DFT results

| Crystal | Space group | Method | Remark | Result |
|---|---|---|---|---|
| Ni6Pt6PdCo | Cm, monoclinic | MACE-MPA-0 (machine-learned potential) | - | conventional cell volume 381.2 Å³; number of formula units Z 2 |
| TiYF6 | Fm-3m, cubic | SevenNet-l3i5 (machine-learned potential) | - | unit cell volume (Z = 4) 586.1 Å³ |
| CoFeP | Pnma, orthorhombic | r²SCAN | - | unit cell volume 129.1 Å³; number of atoms in the cell 12 |
| Al4PAs3 | Amm2, orthorhombic | SCAN+rVV10 | - | cell volume 353.5 Å³; number of formula units Z 2 |
| rocksalt tantalum carbide | - | LDA | - | conventional cell volume 85.83 Å³; number of formula units Z 4 |
| CdMg3S4 | R-3m, rhombohedral | HSE | - | unit cell volume (hexagonal axes) 437.8 Å³; number of formula units Z 3 |
| cubic perovskite HgCsCl3 | - | GGA-PBEsol | doubtful | unit cell volume 147.0 Å³; number of atoms in the cell 5 |
| TiP (titanium phosphide) | P6_3/mmc, hexagonal | r²SCAN | - | unit cell volume 123.8 Å³; number of formula units Z 4 |
| MnP2O7 | P21 | PBE+U | - | conventional cell volume (20 atoms) 249.6 Å³ |
| Al4Zn2Cu2Te9 | P1, triclinic | r2SCAN+rVV10 | - | unit-cell volume (Z = 1) 485.5 Å³; volume per atom 28.56 Å³ |
| TaTiZr2P2 | Immm, orthorhombic | r²SCAN | - | unit cell volume 201.8 Å³; number of atoms in the cell 12 |
| Sn3NbN | Pm-3m | PET-OMat-S (machine-learned potential) | - | unit cell volume 98.00 Å³; number of formula units Z 1 |
| AlEr2Si2 | Immm, orthorhombic | r²SCAN | - | conventional cell volume 196.4 Å³; number of atoms in the cell 10 |
| ordered Mg0.25Cd0.25Hg0.5S | Pm, monoclinic | PBEsol+D3(BJ) | - | unit cell volume 189.2 Å³; number of atoms in the cell 8; volume per atom 23.65 Å³ |
| ordered Sr0.5Ca0.5TiO3 | Cmcm, orthorhombic | rigid-ion Morse (force field) | - | cell volume (40 atoms) 467.6 Å³ |
| GaCr6Ge | Pm-3, cubic | GGA-PBEsol | - | conventional cell volume (8 atoms) 92.98 Å³ |